Calculated properties

Task: estimate the HSE result for HfMoCo2Si4 in Pmmm (remark: without LO-TO splitting).
Answer: highest phonon wavenumber at q = 0 (without LO–TO splitting) 419 cm-1

Q: What does r²SCAN give for Ni5Rh5Ir2 in C2/m?
A: The worst-axis ρ0λ is 11.1 ×10⁻¹⁶ Ω m² and the degree of transport spin polarisation is -30 %.

Q: What does r²SCAN+rVV10 give for SrPa2Cl11 in I4/mcm?
A: The partial DOS of Sr 4d states at EF per eV and Sr atom is 0.00, the partial DOS of Pa 6d states at EF per eV and Pa atom is 0.007, the partial DOS of Pa 5f states at EF per eV and Pa atom is 5.55 and the partial DOS of Cl 3p states at EF per eV and Cl atom is 0.001.

Q: What does r²SCAN+D3(BJ) give for NbS2Cl2 in C2/m (cell parameters taken from NbSe2Cl2)?
A: The mean nearest-neighbour (NN) spacing is 2.339 Å and the average distance from the S site to its first coordination shell is 2.013 Å.

Q: What does r²SCAN give for ordered In0.5Ga0.5P in P3m1 (biaxially strained by -1.5% in the (0001) plane)?
A: The atomic volume is 22.4 Å^3/atom.

Task: estimate the r²SCAN+rVV10 result for Cs4InAsCl12 in P4/mmm.
Answer: Bader volume averaged over Cs sites 35.2 Å3, Bader volume averaged over In sites 13.5 Å3, Bader volume averaged over As sites 9.7 Å3 and Bader volume averaged over Cl sites 30.4 Å3

Q: What does r²SCAN give for Ruddlesden-Popper Sr4Ru3O10 in I4/mmm?
A: The worst-axis ρ0λ is 990 ×10⁻¹⁶ Ω m² and the degree of transport spin polarisation is -86 %.

Task: estimate the r²SCAN+rVV10 with HSE06 band edges result for the point defect Ni(Mg) in ordered Mg0.5Zn0.5Se in Pna21 (at the chemical potential limit most favorable to the defect) (remark: further charges may be stable).
Answer: formation energy ΔEf with the Fermi level at the center of the bandgap 0.64 eV

Q: What does r²SCAN give for NiAgBi2 in P-3m1?
A: The rigidity modulus is 27.1 GPa, the Young's modulus E is 72.7 GPa, the Poisson ratio (ν) is 0.34, the mass per unit volume is 10.8 g/cm^3, the modulus of hydrostatic compression is 75.9 GPa and the universal anisotropy index (5G_V/GR + KV/KR − 6) is 0.66.

Task: estimate the HSE result for Y2Sc3In2N7 in R3m.
Answer: wavenumber of the lowest-lying optical phonon at the Brillouin zone centre (negative if imaginary) 65.41 cm-1

Q: What does r²SCAN give for a (11-20)-oriented surface of Na2TiF6 in P321 (outermost layer 2 Na, subsurface 2 F, from the bulk band edges)?
A: The surface ionization potential (IP) is 8.88 eV.

Task: estimate the r²SCAN+rVV10 result for C3H9AsN6O4 in P-1.
Answer: C11 32.2 GPa, C12 21.3 GPa, C13 19.9 GPa, C22 47.5 GPa, C23 24.0 GPa and C33 44.9 GPa

Q: What does r²SCAN give for a free-standing 2D crystal of SnAsSe3 in P63mc (1-layer) (remark: doubtful: it includes the strain energy of another functional's geometry)?
A: The formation energy per atom is -0.20 eV atom⁻¹.

Q: What does r²SCAN + spin-orbit coupling give for BaZn2(BO3)2 in P-1?
A: The spin-orbit-induced spin splitting in the valence band is 0.00 meV, the linear spin-splitting coefficient for holes is 0.00 eV Å, the spin-orbit-induced spin splitting in the conduction band is 0.00 meV and the conduction-band spin-splitting coefficient α is 0.00 eV Å.

Q: What does r²SCAN give for Ca2Cu5Al5 in Pmmm?
A: The volume-normalised absorption cross-section of a small spherical particle in water over 400–700 nm is 17 μm²/μm³ and the volume-normalised absorption cross-section of a small spherical particle in water over 700–1350 nm is 6.9 μm²/μm³.

Task: estimate the HSE result for Na2MnTiS4 in P2/m.
Answer: computed energy gap for one spin direction 1.39 eV

Q: What does PET-OMat-S (machine-learned potential) give for Zn2SnGeAsSb3 in P1?
A: The transverse elastic wave velocity in the polycrystal is 2.111 km/s and the Debye temperature from elastic wave velocities is 226.3 K.

Q: What does r²SCAN+U give for TlCu(SeO4)(OH) in P21/m?
A: The hydrogen 1s occupation number per atom is 0.3, the H 1s-band center vs. VBM (occupied states) is -6.04 eV, the selenium 4p occupation number per atom is 1.4, the Se 4p-band center vs. VBM (occupied states) is -5.66 eV, the oxygen 2p occupation number per atom is 4.9 and the O 2p-band center vs. VBM (occupied states) is -2.85 eV.

Task: estimate the r²SCAN+rVV10 result for GaAs(110) with a Ba2ZrO4(001) overlayer.
Answer: work of separation W_sep 0.559 J/m², shortest interfacial contact distance 1.85 Å and interfacial dipole shift -2.51 eV

Task: estimate the r²SCAN shifted to the HSE06 gap result for BaNb3O7N in Cm.
Answer: static index of refraction (electronic only) 2.23, electronic contribution to the dielectric constant 4.97, refractive index at 589 nm 2.36, static electronic birefringence 0.136, Δn at 589 nm 0.251 and E_onset (direct absorption, α = 1/μm) 2.52 eV

Q: What does HSE give for Ti8O13 in R-3?
A: The largest magnitude of the magnetisation integrated over one Ti-centred atomic sphere is 0.63 μB.

Q: What does r²SCAN give for Cu2VO3(AsO4) in Cm?
A: The m* of holes at 6° from the a-axis is 2.3 m_e, the hole effective mass along the b axis is 7.7 m_e and the hole eff. mass (6° from ab-plane normal) is 27 m_e.

Task: estimate the r²SCAN+rVV10 result for C9H12Cl2CuN4 in P-1.
Answer: atomic volume 10.1 Å^3/atom

Q: What does HSE give for Sn2Ge3C in P3m1 (+2.4% biaxial strain parallel to (10-10), zero out-of-plane strain)?
A: The computed E_gap is 0.00 eV.